Within r²SCAN, Pt8 Re1 in I4/mmm, tetragonal is found to have a unit-cell volume (Z = 2) of 273.4 Å³.
Within r²SCAN, Ag2 S2 Te2 Ti1 Zn1 in Fmm2, orthorhombic is found to have a volume of the conventional unit cell (32 atoms) of 828.0 Å³.
Within r²SCAN, Mn1 Ru4 Sc3 in P4/mmm, tetragonal is found to have a unit cell volume of 124.4 Å³ and a number of atoms in the cell of 8.
Within GGA-PBEsol, In2 Ni3 Pd1 in P-6m2, hexagonal is found to have a unit cell volume of 94.97 Å³, a number of atoms in the cell of 6 and a volume per atom of 15.83 Å³.
Within SevenNet-l3i5 (machine-learned potential), Se4 Si1 Zr1 in I4_1/a, tetragonal is found to have a cell volume (Z = 4) of 549.9 Å³.
Within PET-OMat-S+D3(BJ) (machine-learned potential), NaSi2 in P4132 (remark: doubtful: the cell isn't fully relaxed) is found to have a volume of the unit cell of 250.6 Å³ and a number of formula units Z of 4.
In2 O4 Sr1 in Pnma, orthorhombic was studied in r²SCAN+D3, where its unit cell volume (28 atoms) equals 368.5 Å³.
Within rVV10, Ga1 In3 S1 Se3 in P3m1, trigonal is found to have a unit cell volume (8 atoms) of 230.2 Å³ and a volume per atom of 28.77 Å³.
Within Stillinger-Weber (force field), Cd2 S4 Se1 Zn3 in I-4m2, tetragonal is found to have a cell volume of 447.9 Å³, a number of atoms in the cell of 20 and a volume per atom of 22.40 Å³.
Rb2Si3Te5 in C2/m was studied in r²SCAN, where its unit cell volume equals 704.0 Å³ and its number of formula units Z equals 2.
Within r²SCAN+D3(BJ), 3R-TaS2 in R3m is found to have a unit cell volume (hexagonal axes, 9 atoms) of 174.8 Å³.
Al3 As1 Ga3 P5 in P3m1, trigonal was studied in RPBE, where its cell volume V (Z = 1) equals 264.2 Å³.